Computed values

[PBE] CsK4Bi2I [#123]: volume of the unit cell (8 atoms) = 418.2 Å³
[MACE-MPA-0+D3(BJ) (machine-learned potential)] Cs3Au2I [#123]: unit cell volume = 242.9 Å³, number of atoms in the cell = 6
[PBEsol] SnNi2Se3 [#164]: conventional cell volume = 219.7 Å³, number of formula units Z = 2
[r2SCAN] La3RuAg2 [#10]: volume of the unit cell = 310.1 Å³, number of formula units Z = 2